K<sub>2</sub>NaOCl [Amm2] by r²SCAN+rVV10 → energy above the hull (EAH) 61 meV per atom, atomization energy per atom 3.06 eV/atom, ρ 2.15 g/cm3
Zn<sub>3</sub>AsI<sub>2</sub>Cl [Pm] by r²SCAN+rVV10 → energy above the hull (EAH) 29 meV per atom, atomization energy per atom 2.41 eV/atom, ρ 4.72 g/cm3, E<sub>form</sub> (SOC) -0.637 eV/atom